compound, space group, system, theory, result
"HfO2: monoclinic HfO2 with 2 F and 1 Ti added, and 1 Hf and 1 O removed, structure 5f783a", -, -, PBEsol, energy from the start 0.03 eV
antifluorite Na2Se, Fm-3m, at 0.5 GPa, DFT (PBEsol), calculated smallest direct gap 2.061 eV